1. monoclinic PtAs2 (C2/c, monoclinic): PBEsol wavenumber of the lowest-lying optical phonon at the Brillouin zone centre (negative if imaginary) 61.99 cm-1, average linear thermal expansion coefficient at 300 K 4.689 10⁻⁶/K, Gruneisen gamma at 300 K 0.559, isobaric heat capacity Cp at T = 300 K 69.75 J/(mol K), entropy (298.15 K) 99.42 J/(mol K)
2. YCd2 (P6/mmm): r2SCAN E_above_hull 0.0 meV/atom, energy of cohesion 2.47 eV atom⁻¹, N(EF) 0.61 per eV per atom, bare Sommerfeld coefficient 4.32 mJ/(mol K²), theoretical density 7.14 g/cm³
3. cubic CuIrRhTi (F-43m, cubic): r2SCAN E_above_hull 76 meV/atom, energy of cohesion 5.83 eV atom⁻¹, N(EF) 0.83 per eV per atom, bare Sommerfeld coefficient 7.80 mJ/(mol K²), theoretical density 12.33 g/cm³, formation enthalpy with spin-orbit coupling -0.541 eV atom⁻¹
4. monoclinic PtMnAsO6 (C2/c, monoclinic): r2SCAN+U isochoric heat capacity CV at T = 50 K 15.3 J/(mol K), isochoric heat capacity CV at T = 100 K 51.3 J/(mol K), isochoric heat capacity CV at T = 200 K 117.9 J/(mol K), isochoric heat capacity CV at T = 298 K 160.2 J/(mol K), isochoric heat capacity CV at T = 600 K 204.3 J/(mol K), isochoric heat capacity CV at T = 1000 K 216.9 J/(mol K)